rVV10 run on IBr (Cmcm) (remark: doubtful: it relaxed to a cell whose proportions differ from the given one's by over 8%) finished: volume of the conventional unit cell (Z = 4) = 292.7 Å³
MACE-MPA-0 (machine-learned potential) run on ThCr2Si2-type Co2ScSi2 finished: volume of the conventional unit cell = 136.6 Å³, number of formula units Z = 2, volume per atom = 13.66 Å³
DFT-r2SCAN run on MgRh3In2 (P4/mmm) finished: volume of the conventional unit cell (6 atoms) = 95.57 Å³, volume per atom = 15.93 Å³
DFT-r2SCAN run on NiRhBi2 (P-3m1) finished: volume of the conventional unit cell (Z = 1) = 80.64 Å³